Calculated properties

Co₂Pt (I4/mmm) was studied in DFT-r2SCAN, where its largest atomic moment equals 2.15 μB, its magnetisation equals 1.35 T, its size of the spin polarisation at Fermi level equals 75 % and its lead of parallel spins over the best other order equals 47.5 meV per magnetic atom.

Sr₄P₂ClBr (P2/m) was studied in r²SCAN+D3(BJ)-ATM, where its static dielectric constant equals 12.

Li2ReCl6 (Pnnm) was studied in DFT-r2SCAN, where its calculated band gap equals 1.9 eV.

Within DFT-r2SCAN, Ru₅Si₄ (Pnma) is found to have a net magnetic moment of 0.0 μB/atom.

Within DFT-r2SCAN, Mn5Si3-type Zr5Si3 (P63/mcm) (at 600 K) is found to have a cubic forces at classical thermal displacements percent of harmonic of 17, a four phonon percent of heat carrying phonons scattering of 5 and a tunnelling percent of conductivity of 3.

Within DFT-r2SCAN, LaPdAs2 (P4/nmm) is found to have a density of 7.48 g/cm³.

AuGaS2 (R-3m) (at 600 K) was studied in DFT-r2SCAN, where its median free path (heat carriers) equals 23 nm, its median speed (heat carriers) equals 2.8 km/s and its median lifetime (heat carriers) equals 7.5 ps.

Within r²SCAN+rVV10, the 119Sn Mössbauer spectrum of Sn₂TeS₃ (C2/m) is found to have a mean isomer shift against CaSnO3 or SnO2 of 1.28 mm/s.

Within r²SCAN+rVV10, PbGeS₂ (R3m) is found to have a formation energy of -0.4 eV/atom.

Within DFT-HSE06, RbCr₅O₈ (C2/m) is found to have a sizes of the largest moments within atomic spheres (Cr) of 2.46 μB.

BaBiInBr6 (P-31c) was studied in r²SCAN+rVV10, where its energy above hull equals 106 meV/atom, its cohesive energy equals 3.13 eV/atom, its density equals 4.45 g/cm³ and its formation energy with spin-orbit coupling equals -1.270 eV/atom.

In experiments on MnO2 (phase not stated), the formation enthalpy is -124.5 kcal/mol, or -1.8 eV/atom (298 K, crystalline). Within r²SCAN+U, MnO₂ (manganese dioxide) (P-31m) is found to have a formation energy of -1.8 eV/atom.

NdW₆S₈ (R-3) was studied in r²SCAN+rVV10, where its formation energy equals -0.9 eV/atom.

Within r²SCAN+U, CaCrO3 (P-1) is found to have a mean spins with what they induce (Cr) of 2 μB.

Within r²SCAN+U, Mg₃₀AlTiO₃₂ (P4/mmm) is found to have an electron density of states mass of 0.23 m_e, an effective density of conduction states at 300 K of 2.9e+18 per cm³, a distance to the next conduction band of its spin of 2.57 eV, a distance to the conduction bottom of the other spin of 0.11 eV, a hole density of states mass of 12 m_e and an effective density of valence states at 300 K of 1.1e+21 per cm³.

Within PBEsol+DMFT, the (100) surface of Fe3Pt2Ni (C2/m) (6.4 Å film) is found to have a calculated band gap of 0.0 eV.

K₃Ta₃O₆(BO₃)₂ (P-62m) was studied in DFT-r2SCAN, where its mean on site force constant (K) equals 42 N/m, its mean on site force constant (Ta) equals 501 N/m, its mean on site force constant (B) equals 614 N/m and its mean on site force constant (O) equals 281 N/m.

Rh₄SiP (R-3m) was studied in DFT-r2SCAN, where its plasma frequency equals 6.93 eV, its rms Fermi velocity equals 7.60 ×10⁵ m/s, its resistivity times mean free path equals 8.07 ×10⁻¹⁶ Ω m², its lowest plasma frequency equals 6.91 eV, its highest plasma frequency equals 6.97 eV and its resistivity times mean free path along best axis equals 7.96 ×10⁻¹⁶ Ω m².

Within DFT (LDA), LaAlSi (P-6m2) is found to have a calculated band gap of 0.0 eV.

Within r²SCAN+U, Ba₂CuWO₆ (I4/mmm) is found to have a largest spin moment within a sphere of 0.73 μB.

Within DFT-r2SCAN, MoSi₆₂As (R3m) is found to have a formation energy of 0.0 eV/atom.

Within r²SCAN+rVV10, P₂TeS₈ (C2/m) (remark: has imaginary modes; without LO-TO splitting) is found to have a highest zone-center phonon frequency of 591 cm-1.

Sn₅S₆Te₄ (P3m1) was studied in r²SCAN+rVV10, where its density of states within about 0.4 eV of the Fermi level equals 0.246 states/eV per atom.

Within r²SCAN+rVV10, the Cu₃Sn(001)/ZnSe(100) interface (remark: this method failed a lab check: work of separation) is found to have a work of separation of 0.820 J/m².

Within DFT-r2SCAN, NASICON-type rubidium zirconium phosphate (absolute temperature 300 K) is found to have a frequency below which heat is carried (50%) of 105 cm-1.

Mg vacancy in Cu2MgSnTe4 (I-4) was studied in r²SCAN+rVV10 with HSE06 band edges (remark: further charges may be stable), where its transition level above valence band (-1/-2) equals 0.21 eV and its transition level below conduction band (-1/-2) equals 0.50 eV.

ilmenite-type magnesium metastannate(0001) surface (outermost layer Mg, subsurface 3 O, from the bulk band edges) was studied in DFT-HSE06, where its surface ionization energy equals 7.0 eV.

PdPtNi₂Ge₂ (P4mm) was studied in PET-OMat-S (machine-learned potential), where its lowest optical phonon at the zone centre (negative if imaginary) equals 83.08 cm⁻¹.

Within r²SCAN with HSE06 band edges, interstitial Nb in Nb2O2(SO4)3 (Pna21) (remark: further charges may be stable) is found to have a unpaired electrons (charge +5) of 0.00, a unpaired electrons (charge +3) of 0.00 and a unpaired electrons (charge +2) of 1.

Within r²SCAN+rVV10, LiOsCl6 (C2/m) is found to have a net magnetic moment of 0.0 μB/atom.

Within DFT-r2SCAN, Sc₆RhAu₅ (Cmmm) is found to have a plasma frequency of 4.64 eV, a rms Fermi velocity of 5.09 ×10⁵ m/s, a resistivity times mean free path of 12.6 ×10⁻¹⁶ Ω m², a lowest plasma frequency of 4.05 eV, a highest plasma frequency of 5.54 eV and a resistivity times mean free path along best axis of 9.64 ×10⁻¹⁶ Ω m².

Within DFT-r2SCAN, La₃B₂ (Pm) is found to have a largest atomic moment of 0.26 μB, a magnetisation of 0.03 T and a size of the spin polarisation at Fermi level of 4 %.